DFT results

formula & space group & case & method & remark & result \\
\hline
monoclinic ZrO2 & P21/c & interstitial Mo & DD-RSH-CAM & further charges may be stable & zero phonon line (hole capture at charge +2) 3.46 eV; relaxation energy (hole capture at charge +2) 1.19 eV; emission peak if radiative (hole capture at charge +2) 2.27 eV; emission width at 300 K (hole capture at charge +2) 0.70 eV \\
ScAlCO & P6$_{3}$mc & V$_{\mathrm{Sc}}$ center & r2SCAN with HSE06 band edges & further charges may be stable & zero phonon line (electron capture at charge +3) 1.25 eV; relaxation energy (electron capture at charge +3) 0.64 eV; mean phonon energy (electron capture at charge +3) 46 meV; lower bound on the Huang Rhys factor (electron capture at charge +3) 13.9; classical barrier to nonradiative capture (electron capture at charge +3) 0.15 eV; emission peak if radiative (electron capture at charge +3) 0.61 eV \\